[r2SCAN] RbRhNp₂S₄ (space group Cmcm): E_hull = 68 meV per atom, cohesive energy = 5.01 eV/atom, Fermi-level density of states = 0.38 per eV per atom, band-structure Sommerfeld coefficient γ_band = 7.20 mJ/(mol K²), ρ_calc = 6.83 g/cc, formation energy with SOC = -1.633 eV/atom
[r2SCAN] HfCo₂Ga₃ (space group P6/mmm): E_hull = 99 meV per atom, cohesive energy = 4.34 eV/atom, Fermi-level density of states = 0.33 per eV per atom, band-structure Sommerfeld coefficient γ_band = 4.74 mJ/(mol K²), ρ_calc = 9.93 g/cc, formation energy with SOC = -0.283 eV/atom
[r2SCAN+rVV10] Sr₃SnBi₃ (space group Pnma): E_hull = 31 meV per atom, cohesive energy = 3.27 eV/atom, Fermi-level density of states = 0.11 per eV per atom, band-structure Sommerfeld coefficient γ_band = 1.82 mJ/(mol K²), ρ_calc = 6.50 g/cc, formation energy with SOC = -0.831 eV/atom
[r2SCAN+rVV10] BiMnSe2 (space group R-3m): E_hull = 123 meV per atom, cohesive energy = 3.38 eV/atom, Fermi-level density of states = 0.42 per eV per atom, band-structure Sommerfeld coefficient γ_band = 3.92 mJ/(mol K²), ρ_calc = 7.06 g/cc, formation energy with SOC = -0.519 eV/atom
[r2SCAN] MnRhPtGa (space group I4̄m2): E_hull = 32 meV per atom, cohesive energy = 5.01 eV/atom, Fermi-level density of states = 0.16 per eV per atom, band-structure Sommerfeld coefficient γ_band = 1.52 mJ/(mol K²), ρ_calc = 12.41 g/cc, formation energy with SOC = -0.700 eV/atom
[r2SCAN] Y4ScIn (space group P21/m): E_hull = 118 meV per atom, cohesive energy = 3.95 eV/atom, Fermi-level density of states = 0.82 per eV per atom, band-structure Sommerfeld coefficient γ_band = 11.64 mJ/(mol K²), ρ_calc = 4.78 g/cc
[r2SCAN] TaNiPt₄ (space group Cmmm): E_hull = 0.0 meV per atom, cohesive energy = 6.45 eV/atom, Fermi-level density of states = 0.68 per eV per atom, band-structure Sommerfeld coefficient γ_band = 9.66 mJ/(mol K²), ρ_calc = 19.05 g/cc, formation energy with SOC = -0.545 eV/atom
[r2SCAN] Y₃Ag₂Au (space group P4/mmm): E_hull = 9 meV per atom, cohesive energy = 4.11 eV/atom, Fermi-level density of states = 0.53 per eV per atom, band-structure Sommerfeld coefficient γ_band = 7.56 mJ/(mol K²), ρ_calc = 7.99 g/cc, formation energy with SOC = -0.537 eV/atom
[r2SCAN] Ca₃MgPt₈ (space group R3m): E_hull = 25 meV per atom, cohesive energy = 5.37 eV/atom, Fermi-level density of states = 0.61 per eV per atom, band-structure Sommerfeld coefficient γ_band = 17.3 mJ/(mol K²), ρ_calc = 12.9 g/cc, formation energy with SOC = -0.903 eV/atom
[r2SCAN] La₂Ni₄AuSi₃ (space group P4̄m2): E_hull = 114 meV per atom, cohesive energy = 5.04 eV/atom, Fermi-level density of states = 0.69 per eV per atom, band-structure Sommerfeld coefficient γ_band = 16.4 mJ/(mol K²), ρ_calc = 7.88 g/cc, formation energy with SOC = -0.657 eV/atom
[r2SCAN+rVV10] Y₆Bi₃As₂Te (space group C2/m): E_hull = 35 meV per atom, cohesive energy = 4.97 eV/atom, Fermi-level density of states = 0.20 per eV per atom, band-structure Sommerfeld coefficient γ_band = 5.6 mJ/(mol K²), ρ_calc = 7.00 g/cc, formation energy with SOC = -1.431 eV/atom
[r2SCAN] Co₆Zn₂CN (space group P4/mmm): E_hull = 78 meV per atom, cohesive energy = 4.34 eV/atom, Fermi-level density of states = 0.51 per eV per atom, band-structure Sommerfeld coefficient γ_band = 12.1 mJ/(mol K²), ρ_calc = 8.22 g/cc
[r2SCAN] Heusler ScPd₂Sn: E_hull = 0.0 meV per atom, cohesive energy = 4.76 eV/atom, Fermi-level density of states = 0.42 per eV per atom, band-structure Sommerfeld coefficient γ_band = 4.00 mJ/(mol K²), ρ_calc = 8.94 g/cc, formation energy with SOC = -0.883 eV/atom
[r2SCAN] Pd₃Sn₂P (space group Cmc2₁): E_hull = 41 meV per atom, cohesive energy = 4.17 eV/atom, Fermi-level density of states = 0.30 per eV per atom, band-structure Sommerfeld coefficient γ_band = 4.26 mJ/(mol K²), ρ_calc = 8.93 g/cc, formation energy with SOC = -0.464 eV/atom
[r2SCAN+rVV10] Ag₅Te₂Se₂ (space group C2/m): E_hull = 93 meV per atom, cohesive energy = 2.92 eV/atom, Fermi-level density of states = 0.32 per eV per atom, band-structure Sommerfeld coefficient γ_band = 6.84 mJ/(mol K²), ρ_calc = 7.34 g/cc, formation energy with SOC = -0.002 eV/atom
[r2SCAN+rVV10] La₄CoN (space group C2/m): E_hull = 93 meV per atom, cohesive energy = 4.92 eV/atom, Fermi-level density of states = 0.73 per eV per atom, band-structure Sommerfeld coefficient γ_band = 10.32 mJ/(mol K²), ρ_calc = 6.20 g/cc